First-principles data

crystal & symmetry & method & result \\
\hline
copper cadmium lead telluride Cu$_{2}$CdPbTe$_{4}$ & I-42m, no. 121 & GGA-PBEsol & cell volume 484.6 Å³; number of formula units Z 2; volume per atom 30.28 Å³ \\
tantalum aluminum carbide Ta$_{2}$AlC & R3m, no. 160 & r²SCAN & unit cell volume (hexagonal axes, Z = 3) 171.4 Å³ \\
Ga4Al2Sb3As3 & P-4m2 & PET-OMat-S (machine-learned potential) & conventional cell volume 322.0 Å³; number of formula units Z 1 \\
AlBr$_{4}$Sb$_{2}$Se$_{2}$ & P-1, no. 2 & r²SCAN+rVV10 & conventional cell volume 2256 Å³; number of atoms in the cell 72 \\
molybdenum niobium nitride MoNb$_{5}$N$_{6}$ & P-62m, no. 189 & r²SCAN & cell volume (Z = 1) 126.5 Å³; volume per atom 10.54 Å³ \\
scandium platinum silicide Sc$_{4}$PtSi$_{4}$ & C2/m, no. 12 & r²SCAN & cell volume (Z = 2) 315.0 Å³ \\
bismuth magnesium telluride Bi$_{2}$Mg$_{9}$Te$_{6}$ & P-4m2, no. 115 & r²SCAN+rVV10 & volume of the conventional unit cell 554.2 Å³; number of atoms in the cell 17 \\
TiVGe & P4/nmm & GGA-PBEsol & volume of the unit cell 87.84 Å³; number of formula units Z 2; volume per atom 14.64 Å³ \\
cadmium mercury telluride Cd$_{2}$HgTe$_{3}$ & Pmn2$_{1}$, no. 31 & PET-OMat-S (machine-learned potential) & unit cell volume (Z = 2) 439.1 Å³ \\
GeIn$_{2}$Li$_{2}$S$_{6}$ & Cc, no. 9 & BLYP & volume of the conventional unit cell (44 atoms) 1115 Å³; volume per atom 25.35 Å³ \\
SeO2 & P42/mbc & HSE & volume of the unit cell (24 atoms) 376.3 Å³ \\
strontium yttrium selenide SrY$_{4}$Se$_{5}$ & C2/m, no. 12 & r²SCAN & unit cell volume 500.4 Å³; number of atoms in the cell 20; volume per atom 25.02 Å³ \\
WTiP2Cl2 & P-6m2 & rev-vdW-DF2 & volume of the unit cell 103.7 Å³; number of atoms in the cell 6 \\
Ga$_{2}$Se$_{4}$Te & C2/m, no. 12 & PET-OMAD-S+D3(BJ) (machine-learned potential) & cell volume V (Z = 2) 330.2 Å³; volume per atom 23.58 Å³ \\
Sn3TiS2Se6 & P-3m1 & PET-OMAD-S+D3(BJ) (machine-learned potential) & cell volume V 264.3 Å³; number of formula units Z 1; volume per atom 22.02 Å³ \\
Ba$_{2}$HN & R-3m, no. 166 & r²SCAN+rVV10 & unit cell volume (hexagonal axes) 552.0 Å³; number of formula units Z 6 \\